Simulation summary

According to optB86b-vdW, Se2Te2Y3 (space group R-3m, rhombohedral) has a unit cell volume (hexagonal axes) of 628.5 Å³, a number of formula units Z of 3 and a volume per atom of 29.93 Å³.
At the r²SCAN+rVV10 level, BaO6Sn2Tl (space group Fm-3m, cubic) shows a unit cell volume of 545.2 Å³, a number of formula units Z of 4 and a volume per atom of 13.63 Å³.
At the PET-OMat-S (machine-learned potential) level, Mn3Al (space group P4/mmm) shows a unit cell volume (Z = 1) of 47.27 Å³ and a volume per atom of 11.82 Å³.
According to RPBE, BaCdSb2 (space group I4/mmm, tetragonal) has a unit cell volume of 548.5 Å³, a number of formula units Z of 4 and a volume per atom of 34.28 Å³.
At the GGA-PBEsol level, TiBiCo2O6 (space group R3) shows a unit cell volume (hexagonal axes) of 319.2 Å³ and a number of formula units Z of 3.
At the r²SCAN+rVV10 level, tin(II) iodide (space group R-3m, rhombohedral) shows a cell volume V (hexagonal axes) of 369.6 Å³ and a number of atoms in the cell of 9.
At the MACE-MPA-0 (machine-learned potential) level, Co4Ge3Nb4Si (space group P-43m, cubic) shows a unit cell volume of 187.6 Å³, a number of formula units Z of 1 and a volume per atom of 15.63 Å³.
According to optPBE-vdW, Ge2TaV2 (space group P4/mbm, tetragonal) has a volume of the conventional unit cell of 151.5 Å³ and a number of atoms in the cell of 10.
At the GGA-PBEsol level, SbSc2Se (space group R-3m, rhombohedral) shows a volume of the conventional unit cell (hexagonal axes) of 264.1 Å³ and a number of atoms in the cell of 12.
According to r²SCAN+rVV10, GaKTe2 (space group Fdd2, orthorhombic) has a unit cell volume (32 atoms) of 1134 Å³.
At the r²SCAN level, AlCa3Sb4Sc (space group P21, monoclinic) shows a conventional cell volume of 540.5 Å³, a number of formula units Z of 2 and a volume per atom of 30.03 Å³.
At the r²SCAN level, MgMn4Rh5 (space group P4/mmm, tetragonal) shows a cell volume of 140.1 Å³ and a number of atoms in the cell of 10.
According to GGA-PBEsol, Ba2BiHfO6 (space group P-1, triclinic) has a unit cell volume of 153.3 Å³, a number of formula units Z of 1 and a volume per atom of 15.33 Å³.
At the SevenNet-0 (machine-learned potential) level, diplatinum silicide (space group P63/mmc, hexagonal) (remark: doubtful: it relaxed to a cell whose proportions differ from the given one's by over 8%) shows a unit cell volume (Z = 2) of 88.74 Å³.
At the PET-OMAD-S (machine-learned potential) level, AsIn6N4P (space group P3m1, trigonal) shows a unit-cell volume (Z = 1) of 225.6 Å³.
According to MACE-MPA-0 (machine-learned potential), I6In4Pb (space group Pbam, orthorhombic) has a volume of the conventional unit cell (Z = 2) of 914.9 Å³.
According to GGA-PBE, Ba2InKTe4 (space group I-42m, tetragonal) has a volume of the unit cell of 605.1 Å³ and a number of formula units Z of 2.
At the r²SCAN level, LuNbO6Sr2 (space group Fm-3m, cubic) shows a volume of the unit cell of 564.4 Å³ and a number of formula units Z of 4.
At the TM level, Mo3WZr2 (space group R-3m, rhombohedral) shows a conventional cell volume (hexagonal axes) of 327.7 Å³, a number of formula units Z of 3 and a volume per atom of 18.21 Å³.
At the r²SCAN level, Ba2CuIn4Ir (space group Amm2, orthorhombic) shows a cell volume (Z = 2) of 428.2 Å³.
At the PET-OMat-S+D3(BJ) (machine-learned potential) level, β-gallium selenide shows a cell volume V of 196.4 Å³, a number of formula units Z of 4 and a volume per atom of 24.55 Å³.
According to DFT-LDA, wurtzite-stannite CZTS has a unit cell volume of 303.5 Å³ and a number of formula units Z of 2.
At the HSE level, B6O12SeZn4 (space group I-43m, cubic) shows a cell volume V (46 atoms) of 453.1 Å³.
At the PET-OMat-S (machine-learned potential) level, ReTa8 (space group I4/mmm, tetragonal) shows a unit cell volume (18 atoms) of 320.5 Å³ and a volume per atom of 17.80 Å³.
According to r²SCAN, Co2NiPd (space group I-4m2, tetragonal) has a cell volume V of 95.24 Å³, a number of atoms in the cell of 8 and a volume per atom of 11.90 Å³.
At the r²SCAN level, Na3NiO3 (space group P-1, triclinic) shows a unit cell volume (Z = 2) of 187.9 Å³.
According to r²SCAN+rVV10, La6P2SSe3 (space group C2/m, monoclinic) has a conventional cell volume (24 atoms) of 659.3 Å³.
At the PET-OMAD-S+D3(BJ) (machine-learned potential) level, I6Li2Pd (space group P-31m, trigonal) shows a unit-cell volume (9 atoms) of 253.1 Å³.
According to revPBE, GaGe2V (space group R3m, rhombohedral) has a cell volume (hexagonal axes) of 211.6 Å³ and a number of formula units Z of 3.
At the r²SCAN level, Ga2MgPt3 (space group P63/mmc, hexagonal) shows a unit cell volume of 188.3 Å³ and a number of formula units Z of 2.
According to r²SCAN, AlNi6V3 (space group P21/m, monoclinic) has a unit cell volume (20 atoms) of 227.6 Å³.
At the r²SCAN+rVV10 level, F2O3Te2 (space group P-1, triclinic) shows a unit cell volume of 198.2 Å³ and a number of formula units Z of 2.